formula, symmetry, theory, range-separation parameter of the model dielectric function [Å⁻¹]
BaCdFP, P4/nmm, a fit to the RPA's screening (on r2SCAN's bands), 1.25
eulytite (Bi4O12Si3), -, a fit to the RPA's screening (on r2SCAN's bands), 1.31
wurtzite ZnS, P63mc, a fit to the RPA's screening (on r2SCAN's bands), 1.29